At the r2SCAN+rVV10 level, orthorhombic ordered HgI1.5Cl0.5 [Pmm2] shows a Hg–Cl nearest-neighbor distance of 2.57 angstrom and a Hg–I nearest-neighbor distance of 2.79 angstrom.

At the r2SCAN+rVV10 level, monoclinic Sn6Sb2AsTe3 [C2/m] shows a Sn–As nearest-neighbor distance of 2.90 angstrom, a Sn–Sb nearest-neighbor distance of 3.03 angstrom and a Sn–Te nearest-neighbor distance of 3.10 angstrom.

At the DFT (r2SCAN) level, orthorhombic HfZr2Ni [Cmcm] shows a Hf–Ni nearest-neighbor distance of 2.60 angstrom and a Zr–Ni nearest-neighbor distance of 2.63 angstrom.

According to r2SCAN+rVV10, C18H20Li2O12 [P-1] has a H–O nearest-neighbor distance of 0.97 angstrom, a H–C nearest-neighbor distance of 1.09 angstrom, a C–O nearest-neighbor distance of 1.24 angstrom, a shortest C–C bond length of 1.39 angstrom and a Li–O nearest-neighbor distance of 1.91 angstrom.

At the r2SCAN+rVV10 level, triclinic C10H10CrO5S [P-1] shows a H–C nearest-neighbor distance of 1.09 angstrom, a C–O nearest-neighbor distance of 1.15 angstrom, a shortest C–C bond length of 1.49 angstrom, a C–S nearest-neighbor distance of 1.67 angstrom and a Cr–C nearest-neighbor distance of 1.87 angstrom.

According to DFT (r2SCAN), hexagonal La3MnAl3Sn2 [P-62m] has a Mn–Al nearest-neighbor distance of 2.82 angstrom, a La–Mn nearest-neighbor distance of 3.00 angstrom and an Al–Sn nearest-neighbor distance of 3.04 angstrom.

According to DFT (r2SCAN), monoclinic Ni2Zn [C2/m] has a Ni–Zn nearest-neighbor distance of 2.45 angstrom and a shortest Ni–Ni bond length of 2.46 angstrom.

At the DFT (r2SCAN) level, hexagonal Mg3Rh3CuZn2 [P-62m] shows a Mg–Cu nearest-neighbor distance of 2.51 angstrom, a Mg–Zn nearest-neighbor distance of 2.56 angstrom and a Rh–Cu nearest-neighbor distance of 2.66 angstrom.

According to DFT (r2SCAN), YMgPd4Ga2 [R-3m] has a Mg–Pd nearest-neighbor distance of 2.53 angstrom, a Pd–Ga nearest-neighbor distance of 2.62 angstrom and an Y–Pd nearest-neighbor distance of 2.94 angstrom.

According to DFT (r2SCAN), tetragonal Fe2RuPt9 [P4/mmm] has a Fe–Pt nearest-neighbor distance of 2.73 angstrom, a shortest Pt–Pt bond length of 2.74 angstrom and a Ru–Pt nearest-neighbor distance of 2.76 angstrom.

According to DFT (r2SCAN), tetragonal Ir5Zn2GaB2 [P4/mbm] has an Ir–B nearest-neighbor distance of 2.14 angstrom, an Ir–Ga nearest-neighbor distance of 2.56 angstrom and a Zn–B nearest-neighbor distance of 2.61 angstrom.

At the r2SCAN+rVV10 level, BaIn2Te2S2 [Cccm] shows an In–S nearest-neighbor distance of 2.48 angstrom, an In–Te nearest-neighbor distance of 2.80 angstrom and a Ba–S nearest-neighbor distance of 3.41 angstrom.

According to r2SCAN+U+rVV10, monoclinic AgMn5Cl12 [C2/m] has an Ag–Cl nearest-neighbor distance of 2.47 angstrom and a Mn–Cl nearest-neighbor distance of 2.49 angstrom.

At the r2SCAN+rVV10 level, Au3Ga2Te4 [C2/c] shows an Au–Ga nearest-neighbor distance of 2.45 angstrom and an Au–Te nearest-neighbor distance of 2.65 angstrom.

According to DFT (r2SCAN), tetragonal La2Mn3CuGe4 [P-4m2] has a Cu–Ge nearest-neighbor distance of 2.50 angstrom, a Mn–Ge nearest-neighbor distance of 2.50 angstrom and a La–Ge nearest-neighbor distance of 3.26 angstrom.

At the DFT (r2SCAN) level, cubic Ca6Ga2NF [Fm-3m] shows a Ca–N nearest-neighbor distance of 2.34 angstrom, a Ca–F nearest-neighbor distance of 2.51 angstrom and a Ca–Ga nearest-neighbor distance of 3.43 angstrom.

At the r2SCAN+rVV10 level, AgTeSe [P1] shows an Ag–Se nearest-neighbor distance of 2.53 angstrom and a Te–Se nearest-neighbor distance of 2.56 angstrom.

According to r2SCAN+rVV10, monoclinic AgBi2Se3Cl [P2_1/m] has a Bi–Se nearest-neighbor distance of 2.72 angstrom, an Ag–Se nearest-neighbor distance of 2.77 angstrom and a Bi–Cl nearest-neighbor distance of 3.00 angstrom.

At the DFT (r2SCAN) level, monoclinic NaNd2RuO6 [P2_1/c] shows a Ru–O nearest-neighbor distance of 1.95 angstrom, a Na–O nearest-neighbor distance of 2.25 angstrom and a Nd–O nearest-neighbor distance of 2.34 angstrom.

According to DFT (r2SCAN), tetragonal Ti4NbPd3 [P4/mmm] has a Ti–Pd nearest-neighbor distance of 2.72 angstrom and a Ti–Nb nearest-neighbor distance of 2.79 angstrom.

According to DFT (r2SCAN), ZrCrMn [Pm] has a Cr–Mn nearest-neighbor distance of 2.51 angstrom, a shortest Cr–Cr bond length of 2.52 angstrom, a shortest Mn–Mn bond length of 2.52 angstrom and a Zr–Mn nearest-neighbor distance of 2.95 angstrom.

According to r2SCAN+U, KRaUO4 [I4mm] has a U–O nearest-neighbor distance of 2.03 angstrom, a Ra–O nearest-neighbor distance of 2.66 angstrom and a K–O nearest-neighbor distance of 2.76 angstrom.

At the DFT (r2SCAN) level, orthorhombic Ba2CaAl2Ge2 [Immm] shows a shortest Al–Al bond length of 2.49 angstrom, an Al–Ge nearest-neighbor distance of 2.54 angstrom, a Ba–Ge nearest-neighbor distance of 3.40 angstrom and a Ca–Al nearest-neighbor distance of 3.47 angstrom.

According to r2SCAN+rVV10, orthorhombic CsKPtSe2 [Imm2] has a Pt–Se nearest-neighbor distance of 2.49 angstrom, a K–Se nearest-neighbor distance of 3.41 angstrom and a Cs–Se nearest-neighbor distance of 3.50 angstrom.

At the DFT (r2SCAN) level, monoclinic Ni2GaSe3 [Cc] shows a Ni–Se nearest-neighbor distance of 2.35 angstrom and a Ga–Se nearest-neighbor distance of 2.41 angstrom.

According to DFT (r2SCAN), Y7Rh2S2 [Imm2] has an Y–Rh nearest-neighbor distance of 2.78 angstrom and an Y–S nearest-neighbor distance of 2.89 angstrom.

According to DFT (r2SCAN), orthorhombic La6AgSi2 [Immm] has a shortest Si–Si bond length of 2.39 angstrom, a La–Si nearest-neighbor distance of 3.06 angstrom and a La–Ag nearest-neighbor distance of 3.23 angstrom.

At the r2SCAN+rVV10 level, rhombohedral Ta2W2O11 [R-3m] shows a W–O nearest-neighbor distance of 1.72 angstrom and a Ta–O nearest-neighbor distance of 1.91 angstrom.

According to r2SCAN+rVV10, monoclinic Tl3Y2PuTe6 [C2/m] has an Y–Te nearest-neighbor distance of 3.09 angstrom, a Pu–Te nearest-neighbor distance of 3.13 angstrom and a Tl–Te nearest-neighbor distance of 3.41 angstrom.

At the DFT (r2SCAN) level, NbFe [R-3m] shows a shortest Fe–Fe bond length of 2.44 angstrom, a shortest Nb–Nb bond length of 2.55 angstrom and a Nb–Fe nearest-neighbor distance of 2.59 angstrom.

According to r2SCAN+rVV10, trigonal K3Br2Cl [P-3m1] has a K–Cl nearest-neighbor distance of 3.15 angstrom and a K–Br nearest-neighbor distance of 3.25 angstrom.

According to r2SCAN+U, tetragonal KYCu2O4 [P4/mmm] has a Cu–O nearest-neighbor distance of 1.93 angstrom, an Y–O nearest-neighbor distance of 2.39 angstrom and a K–O nearest-neighbor distance of 2.84 angstrom.